* LaAuIn intermetallic (Pnma): DFT (r2SCAN) volume of the conventional unit cell 307.6 Å³, number of formula units Z 4
* BaSr3Cu2 intermetallic (C2/m): DFT (r2SCAN) volume of the conventional unit cell 971.5 Å³, number of formula units Z 4
* Hf3Ta3In2 (I4mm): MACE-MPA-0 (machine-learned potential) volume of the conventional unit cell (Z = 2) 326.6 Å³, volume per atom 20.41 Å³
* ThGa (Pnma): DFT (PBEsol) volume of the conventional unit cell (Z = 8) 395.4 Å³
* La11Cr4ThN20 (C2): DFT (r2SCAN) volume of the conventional unit cell 1064 Å³, number of atoms in the cell 72
* Ba3NBi (P63/mmc): DFT (r2SCAN) volume of the conventional unit cell (10 atoms) 343.6 Å³
* CaZnMn3Si5O15 (P-1): r2SCAN+U volume of the conventional unit cell (50 atoms) 584.0 Å³, volume per atom 11.68 Å³
* calcium iridium indium germanide Ca2Ir2In3Ge (Cm): DFT (r2SCAN) volume of the conventional unit cell 342.6 Å³, number of atoms in the cell 16
* BiCu2O4 (Imma): r2SCAN+U volume of the conventional unit cell 350.8 Å³, number of formula units Z 4
* MnPd5Cu4 (P4/mmm): DFT (r2SCAN) volume of the conventional unit cell 135.4 Å³, number of formula units Z 1
* hafnium oxide (Pca21): DFT (PBE) volume of the conventional unit cell 135.1 Å³, number of formula units Z 4
* Cu2P3O10 (P21/m): DFT (r2SCAN) volume of the conventional unit cell (Z = 2) 335.7 Å³